DFT results

Task: estimate the DFT (r2SCAN) result for α-Sr<sub>2</sub>VO<sub>4</sub>.
Answer: E<sub>f</sub> -3.0 eV atom⁻¹

Task: estimate the DFT (r2SCAN) result for GeSnSSe (Cm, no. 8) (remark: doubtful: it relaxed to a cell whose proportions differ from the given one's by over 8%).
Answer: E<sub>f</sub> -0.3 eV atom⁻¹

Task: estimate the r2SCAN+rVV10 result for MoVPt<sub>2</sub>Se<sub>8</sub> (P2, no. 3) (remark: doubtful).
Answer: E<sub>f</sub> -0.5 eV atom⁻¹

Q: What does PET-MAD-S 1.6 (machine-learned potential) give for BaZn2GaGe (I-4m2)?
A: The E<sub>f</sub> is -0.4 eV atom⁻¹.